Calculated properties

PtNbGe (space group P63mc, no. 186) | r²SCAN+rVV10 | D(E) averaged from about 0.2 eV below to about 0.2 eV above EF: 0.694 states/eV per atom
CaLaIrAu (space group Amm2) | DFT (LDA) | D(E) averaged from about 0.2 eV below to about 0.2 eV above EF: 0.495 states/eV per atom | mean Fermi velocity ⟨vF⟩: 4.606 10⁵ m/s
Nb4SiC2Sb (space group P-6m2, no. 187) | DFT (r2SCAN) | D(E) averaged from about 0.2 eV below to about 0.2 eV above EF: 0.480 states/eV per atom
Hf2TiSe4Te2 (space group P3m1), +6.75% shear strain between [11-20] and [0001] | DFT (LDA) | D(E) averaged from about 0.2 eV below to about 0.2 eV above EF: 0.269 states/eV per atom